When conduction electrons in BiInWO₆ in P-31c, no. 163 is calculated with HSE06 + SOC, the highest power factor over relaxation time (300 K) is 9.8 ×10¹⁰ W/(m K² s), the highest power factor over relaxation time (600 K) is 25 ×10¹⁰ W/(m K² s) and the highest power factor over relaxation time (900 K) is 36 ×10¹⁰ W/(m K² s).
We ran DFT-r2SCAN on Cd3Sc2Ge3O12 in Ia-3d and found that its energy above hull is 0.0 meV/atom, its cohesive energy is 5.08 eV/atom and its density is 5.73 g/cm³.
We ran PBE0 on AsI3 in R-3 and found that its calculated least direct gap is 3.90 eV.
We ran DFT-r2SCAN on CuCoMn₄S₈ in F-43m, no. 216 and found that its states at the Fermi level per eV per atom of its element (Cu 3d) is 0.23, its states at the Fermi level per eV per atom of its element (Co 3d) is 0.67, its states at the Fermi level per eV per atom of its element (Mn 3d) is 0.29 and its states at the Fermi level per eV per atom of its element (S 3p) is 0.26.
When Ca6FeN5 in Pnma is calculated with DFT-HSE06, the calculated band gap is 1.45 eV.
When W₂OsN in P4/nmm, no. 129 is calculated with DFT-r2SCAN, the formation energy is 0.03 eV per atom.
We ran r2SCAN with HSE06 band edges on beryllium incorporated on the gallium sublattice (BeGa) in GaAs (in the growth that favours it most) and found that its formation energy with Fermi level at valence band top (charge 0) is 0.44 eV and its formation energy with Fermi level at valence band top (charge -1) is 0.47 eV.
We ran DFT-r2SCAN on MgHg₃RhNi in C2/m, no. 12 (at 8 GPa) (remark: without LO-TO splitting) and found that its highest zone-center phonon is 350 cm⁻¹.
We ran DFT-r2SCAN on Sc5IrGa2 in I4/mcm and found that its states at Fermi level with spin-orbit coupling is 0.60 per eV per atom.
We ran DFT-r2SCAN on ilmenite-type CoMnO₃ and found that its volume is 9.5 Å³ per atom.
When Ca₆Cd₂As₂S₅ in Cmmm, no. 65 is calculated with DFT-r2SCAN, the formation energy is -1.76 eV per atom.
We ran DFT-r2SCAN on Y₃IrGa₃Ge₂ in P-62m, no. 189 and found that its mean interband ε2 from 800 to 2500 nm is 11.
When interstitial O in YAG (Y3Al5O12) in Ia-3d (in the growth that favours it most) is calculated with r2SCAN with HSE06 band edges, the formation energy with Fermi level at valence band top (charge +2) is 2.26 eV, the formation energy with Fermi level at valence band top (charge +1) is 2.08 eV, the formation energy with Fermi level at valence band top (charge 0) is 3.21 eV, the formation energy with Fermi level at valence band top (charge -1) is 6.82 eV and the formation energy with Fermi level at valence band top (charge -2) is 10.28 eV.
When pyrochlore Y₂Hf₂O₇ is calculated with DFT-r2SCAN, the Fröhlich coupling α of the electrons is 2.56, the binding of the electrons' large polaron is 177.0 meV, the mass of the electrons' large polaron is 1.160 mₑ, the electronic permittivity behind the polarons is 4.20, the static permittivity behind the polarons is 35.9 and the mean energy of the longitudinal polar phonons is 67 meV.
We ran r2SCAN+rVV10 on ordered In₀.₅Al₀.₅Cl₂ in Pnma, no. 62 and found that its gap slope with pressure is -86.2 meV/GPa, its calculated gap slope with log volume is 1.30 eV, its calculated least direct gap slope with log volume is 1.45 eV and its hydrostatic bulk modulus is 15.1 GPa.
We ran r2SCAN+rVV10 on Ba₂LaO₃ in C2/m, no. 12 and found that its density of states within about 0.4 eV of the Fermi level is 0.267 states/eV per atom.